DFT results

## AlGaBN<sub>3</sub> (Pm, no. 6)
DFT (r2SCAN) results
volume of the conventional unit cell (Z = 2): 109.1 Å³

## Sr<sub>3</sub>SnSe<sub>4</sub> (R-3m, no. 166)
r²SCAN+rVV10 results
unit cell volume (hexagonal axes, Z = 3): 713.5 Å³

## BaBiTeS<sub>2</sub> (C2, no. 5)
r²SCAN+rVV10 results
volume of the conventional unit cell (40 atoms): 1220 Å³

## Na2Sn2S3 (Cm)
r²SCAN+rVV10 results
unit cell volume: 708.1 Å³
number of atoms in the cell: 28
volume per atom: 25.29 Å³